Calculated properties

| Compound | Space group | Theory | Result |
|---|---|---|---|
| BaPb₂Sc₄O₉ | R3̄m | r²SCAN | unit cell volume (hexagonal axes) 681.3 Å³; number of formula units Z 3 |
| copper aluminium diselenide | Pmm2 | r²SCAN | unit cell volume 86.22 Å³; number of atoms in the cell 4 |